DFT results

Formula & Space group & Case & Functional & Remark & Largest atomic spin magnetic moment [Bohr magnetons] & E_strained − E_unstrained [meV atom⁻¹] & Average in-plane stress (tensile positive) [GPa] \\
\hline
CuSiO3 & Pmma & -1.6% biaxial strain in the (001) plane & rev-vdW-DF2 & not the ground state & 0.632 & 3.392 & -2.785 \\